First-principles data

Q: What does DFT (r2SCAN) give for NiFeV₄O₁₂ (P2/m)?
A: The E_f is -2.26 eV/atom.

Task: estimate the hybrid DFT (HSE06) result for ScAu₃ (Pmmn) (remark: doubtful: it includes the strain energy of another functional's geometry).
Answer: E_f -0.67 eV/atom

Q: What does rSCAN give for CoRh3P4S4 (R3) (remark: doubtful: it includes the strain energy of another functional's geometry)?
A: The E_f is -0.77 eV/atom.

Q: What does DFT (PBEsol) give for TiNbPd4 (Pmmm)?
A: The E_f is -0.55 eV/atom.

Task: estimate the DFT (r2SCAN) result for CaAg₂Se₂ (P3̄m1).
Answer: E_f -0.99 eV/atom

Q: What does DFT (r2SCAN) give for Cu2Ga2TeS3 (C2)?
A: The E_f is -0.58 eV/atom.

Q: What does r²SCAN+D3(BJ) give for Ag₂GaBS₄ (I4̄)?
A: The E_f is -0.54 eV/atom.

Q: What does DFT (r2SCAN) give for KNiPaS₃ (Cmcm)?
A: The E_f is -1.58 eV/atom.

Task: estimate the r²SCAN+rVV10 result for Sr₃SbO (Pm3̄m).
Answer: E_f -1.76 eV/atom

Q: What does DFT (r2SCAN) give for ordered Mg₀.₂₅Cd₀.₂₅Zn₀.₅Se (I4̄2m)?
A: The E_f is -0.97 eV/atom.

Task: estimate the DFT (r2SCAN) result for MgPdCuZn (F4̄3m).
Answer: E_f -0.36 eV/atom

Task: estimate the r²SCAN-L result for V₂Fe (P3̄m1).
Answer: E_f -0.12 eV/atom

Task: estimate the PET-OMAD-S (machine-learned potential) result for NbWTe4 (P2/m) (remark: doubtful: it includes the strain energy of another functional's geometry).
Answer: E_f -0.13 eV/atom

Task: estimate the MS2 result for BeCd₄Se₅ (I4̄) (remark: doubtful: it includes the strain energy of another functional's geometry).
Answer: E_f -0.62 eV/atom

Q: What does DFT (r2SCAN) give for RbBaPaO4 (I4mm)?
A: The E_f is -3.23 eV/atom.

Task: estimate the DFT (r2SCAN) result for Mg₃NbO₅ (P1).
Answer: E_f -2.89 eV/atom